DFT results

- Ba2Bi2O5(100) (P2_1/c) covered by RbF(100) (Fm-3m): r2SCAN+rVV10 with HSE06 band edges valence band lineup (RbF measured from Ba2Bi2O5) -3.04 eV, conduction band lineup (RbF measured from Ba2Bi2O5) 1.97 eV